r2SCAN+rVV10 run on CH₄BaN₆O₄ (P-1, #2) finished: energy above the convex hull = 362 meV per atom, cohesive energy (E_coh) = 4.41 eV atom⁻¹, crystal density = 3.02 g cm⁻³
r2SCAN run on amorphous Si70La25Mg5 oxynitride with 51% N (remark: a learned potential made the glass) finished: static k value = 13.020
r2SCAN+rVV10 with HSE06 band edges run on CdInPSe (R3m, #160), cadmium vacancy (V_Cd), in the growth that favours it most (remark: further charges may be stable) finished: energy of formation for net charge +2 with the electron chemical potential at the VBM = 2.45 eV, energy of formation for net charge +1 with the electron chemical potential at the VBM = 2.53 eV, energy of formation for net charge 0 with the electron chemical potential at the VBM = 2.66 eV, energy of formation for net charge -1 with the electron chemical potential at the VBM = 2.66 eV, energy of formation for net charge -2 with the electron chemical potential at the VBM = 3.60 eV
r2SCAN with HSE06 band edges run on Ti₃O₃N₂ (Cm, #8), hydrogen interstitial (Hᵢ), in the growth that favours it most finished: energy of formation for net charge +1 with the electron chemical potential at the VBM = -1.34 eV, energy of formation for net charge -1 with the electron chemical potential at the VBM = 4.53 eV
HSE06 run on hexagonal boron nitride, vacancy–boron defect pair (V_N–B_N) (remark: shallow levels aren't counted) finished: highest thermodynamically stable charge state = 1 e
r2SCAN+U run on KCrV₂O₇ (P2/c, #13), at 300 K finished: κ-weighted median phonon group velocity for transport along the least conductive direction = 1.2 km/s, median heat-carrier lifetime in the least thermally conductive direction = 7.3 ps
r2SCAN run on Li2O (Pnma) finished: conduction-band density-of-states effective mass = 0.81 m_e, CB effective density of states at 300 K = 1.8e+19 per cm³, energy separation to the next conduction band = 1.19 eV, valence-band hole effective mass = 2.1 m_e, m*_DOS,h = 3.3 m_e, effective density of states at the valence band edge at 300 K = 1.5e+20 per cm³
r2SCAN run on Zr₅AlSn₂ (I4/mcm, #140) finished: Zr 4d partial density of states at the Fermi level per eV per Zr atom = 1.13, Al 3p partial density of states at the Fermi level per eV per Al atom = 0.17, Sn 5s partial density of states at the Fermi level per eV per Sn atom = 0.013, Sn 5p partial density of states at the Fermi level per eV per Sn atom = 0.15